Calculated properties

formula  system  functional  remark  result
alpha-gallium mononitride  (Cd_Ga + V_Ga) complex  hybrid DFT (HSE06)  Cd_Ga–v_Ga can rearrange into a lower defect  μ_spin(q = -2) 2 μ_B; μ_spin(q = -3) 1 μ_B
β-trisilicon tetranitride  (Al_Si + Hf_Si) complex  hybrid DFT (HSE06)  some electrons of Al_Si–Hf_Si(-3) may be the host's own  μ_spin(q = -3) 0 μ_B